DFT results

r2SCAN gives YTiCo4 in F-43m a unit cell volume (24 atoms) of 335.5 Å³. vdW-DF-cx gives monoclinic Ga2In2AsSb3 in Cm a unit cell volume of 494.7 Å³ and a number of formula units Z of 2. r2SCAN gives trigonal ScY3Ga2N6 in P3m1 a unit cell volume (Z = 1) of 183.3 Å³. PET-MAD-S 1.6 (machine-learned potential) gives triclinic TaNbGeSe in P1 a cell volume of 140.3 Å³ and a number of formula units Z of 2. MACE-MPA-0 (machine-learned potential) predicts that cubic Ba2MnTeO6 in Fm-3m (remark: not the ground state) has a unit-cell volume (40 atoms) of 581.6 Å³. r²SCAN+rVV10 gives orthorhombic C8H20BNaO4 in P21212 a unit cell volume of 625.6 Å³ and a number of formula units Z of 2. PBEsol gives diamond cubic elemental silicon in Fd-3m a volume of the conventional unit cell of 160.4 Å³ and a number of atoms in the cell of 8. MACE-MPA-0 (machine-learned potential) gives trigonal CoAuCuIn3 in P-3m1 a cell volume (12 atoms) of 241.1 Å³ and a volume per atom of 20.09 Å³. PBEsol gives hexagonal YCuP in P-6m2 a unit cell volume (3 atoms) of 51.10 Å³. PBE gives B2 NiGa a unit cell volume (2 atoms) of 24.88 Å³. r2SCAN gives Cu5SnSi in P4/mmm a unit cell volume of 97.29 Å³, a number of formula units Z of 1 and a volume per atom of 13.90 Å³. PBEsol gives tetragonal ScYAl2O6 in P4/mmm a conventional cell volume (Z = 1) of 96.82 Å³ and a volume per atom of 9.682 Å³. optPBE-vdW predicts that cubic MgNbIrZn in F-43m has a cell volume (Z = 4) of 256.3 Å³. HSE06 gives NiCuAl in Imma a cell volume V (Z = 4) of 151.2 Å³ and a volume per atom of 12.60 Å³. SevenNet-0 (machine-learned potential) predicts that Co3NiAu2Cu2N2 in Fmmm has a cell volume V of 465.3 Å³ and a number of formula units Z of 4. PET-OMat-S (machine-learned potential) predicts that rhombohedral ordered Mg0.75Zn0.25O in R-3m has a volume of the conventional unit cell (hexagonal axes) of 234.8 Å³ and a number of atoms in the cell of 24. Stillinger-Weber (force field) predicts that rhombohedral HgZnS2 in R3m has a conventional cell volume (hexagonal axes) of 267.8 Å³ and a number of formula units Z of 3. r²SCAN+rVV10 gives monoclinic nickel thiogallate in C2/m a volume of the unit cell (Z = 2) of 272.0 Å³. MACE-MPA-0 (machine-learned potential) gives Sn2GeTe3 in P-3m1 a unit cell volume (Z = 1) of 184.3 Å³. HSEsol gives triclinic Mg11Cd6Zn12SnSe30 in P1 a unit cell volume (Z = 1) of 1501 Å³. r2SCAN gives HfZn2Sn in P4/mmm a unit cell volume (4 atoms) of 71.16 Å³. r2SCAN gives orthorhombic calcium zirconium trioxide in Pnma a cell volume V (Z = 4) of 257.8 Å³ and a volume per atom of 12.89 Å³. r2SCAN gives cubic PdBiAs in P213 a unit cell volume (Z = 4) of 262.7 Å³. HSE06 predicts that rhombohedral KLu2FeS6 in R-3 has a conventional cell volume (hexagonal axes, 30 atoms) of 769.3 Å³ and a volume per atom of 25.64 Å³.